Computed values

Li15MnO8 in Pmm2
functional: r2SCAN meta-GGA
unit-cell volume: 232.1 Å³
number of formula units Z: 1